First-principles data

Ir1 Rh1 Ta6 (Pm-3, No. 200)
functional: MACE-MPA-0 (machine-learned potential)
remark: without LO-TO splitting
maximum zone-center phonon frequency (no LO-TO splitting): 194 cm-1

Cu3 Ir4 (R3, No. 146), 10 GPa
functional: HSE06
remark: without LO-TO splitting
maximum zone-center phonon frequency (no LO-TO splitting): 244 cm-1

Ga5 Sc1 Zn1 (P4/mmm, No. 123)
functional: SevenNet-0 (machine-learned potential)
remark: without LO-TO splitting
maximum zone-center phonon frequency (no LO-TO splitting): 188 cm-1

B1 HfN
functional: LDA
remark: without LO-TO splitting
maximum zone-center phonon frequency (no LO-TO splitting): 524 cm-1

BaLa2(TeO6)(O2) (P-1)
functional: r²SCAN
remark: without LO-TO splitting
maximum zone-center phonon frequency (no LO-TO splitting): 912 cm-1

F2 Hf1 O6 P2 (P-3m1, No. 164)
functional: r2SCAN+D3(BJ)
remark: without LO-TO splitting
maximum zone-center phonon frequency (no LO-TO splitting): 1168 cm-1

Co3 N1 (P-6m2, No. 187)
functional: PET-OMat-S (machine-learned potential)
remark: without LO-TO splitting
maximum zone-center phonon frequency (no LO-TO splitting): 489 cm-1

Bi1 Ga1 O3 (R3c, No. 161)
functional: HSE06
remark: without LO-TO splitting
maximum zone-center phonon frequency (no LO-TO splitting): 702 cm-1

Al8 La1 Zr3 (P3m1, No. 156)
functional: PET-OMat-S (machine-learned potential)
remark: without LO-TO splitting
maximum zone-center phonon frequency (no LO-TO splitting): 434 cm-1

Au1 In1 Ti1 (F-43m, No. 216)
functional: LDA
remark: without LO-TO splitting
maximum zone-center phonon frequency (no LO-TO splitting): 210 cm-1

Hg2 S1 Se4 Zn3 (R3m, No. 160), (11-20) biaxial strain, ε = +3.6%
functional: PBEsol
remark: without LO-TO splitting
maximum zone-center phonon frequency (no LO-TO splitting): 283 cm-1

Ni1 Sn1 (Pmmn, No. 59)
functional: PBEsol
remark: without LO-TO splitting
maximum zone-center phonon frequency (no LO-TO splitting): 231 cm-1

Fe1 Ir4 La2 Pb3 (P-4m2, No. 115)
functional: r²SCAN
remark: without LO-TO splitting
maximum zone-center phonon frequency (no LO-TO splitting): 184 cm-1

Sr2MgTe3 (P-3m1)
functional: PET-OMAD-S (machine-learned potential)
remark: without LO-TO splitting
maximum zone-center phonon frequency (no LO-TO splitting): 223 cm-1

F4 Si1 (I-43m, No. 217)
functional: r2SCAN+D3(BJ)
remark: without LO-TO splitting
maximum zone-center phonon frequency (no LO-TO splitting): 980 cm-1

Ba2 Ge7 Mg12 (P-3, No. 147)
functional: r²SCAN
remark: has imaginary modes; without LO-TO splitting
maximum zone-center phonon frequency (no LO-TO splitting): 311 cm-1

B3 Ca1 Ga1 O7 (Cmme, No. 67)
functional: r²SCAN
remark: without LO-TO splitting
maximum zone-center phonon frequency (no LO-TO splitting): 1210 cm-1

ordered Sn0.25Si0.25Ge0.5 (Pm, No. 6), uniaxial ε_[010] = +2%, ε⊥ = 0
functional: PET-OMAD-S (machine-learned potential)
remark: without LO-TO splitting
maximum zone-center phonon frequency (no LO-TO splitting): 363 cm-1

B2 Co1 Ga1 O6 (R-3, No. 148)
functional: r2SCAN+U
remark: without LO-TO splitting
maximum zone-center phonon frequency (no LO-TO splitting): 1272 cm-1

Ag3 Cs1 Er2 Te5 (Cmcm, No. 63)
functional: r2SCAN+rVV10
remark: without LO-TO splitting
maximum zone-center phonon frequency (no LO-TO splitting): 149 cm-1

ordered In0.2Al0.8P (I-4m2, No. 119)
functional: MACE-MPA-0 (machine-learned potential)
remark: without LO-TO splitting
maximum zone-center phonon frequency (no LO-TO splitting): 444 cm-1

As1 Cd1 Ge1 P1 Sn1 (P1, No. 1)
functional: r²SCAN
remark: without LO-TO splitting
maximum zone-center phonon frequency (no LO-TO splitting): 325 cm-1

CuAu-ordered Ga0.5Al0.5N, shear strain of +1.12% between the [100] and [001] directions
functional: PBEsol
remark: without LO-TO splitting
maximum zone-center phonon frequency (no LO-TO splitting): 688 cm-1

Ag1 Cu1 (P-3m1, No. 164)
functional: EAM (force field)
remark: without LO-TO splitting
maximum zone-center phonon frequency (no LO-TO splitting): 228 cm-1